Simulation summary

We ran r²SCAN+SOC on AlIn<sub>3</sub> in Cmmm and found that its mean atomic volume is 23.9 Å³ per atom. We ran r2SCAN on Au<sub>3</sub>Hf<sub>4</sub>Na<sub>5</sub>O<sub>12</sub> in P-62m and found that its mean atomic volume is 13.5 Å³ per atom.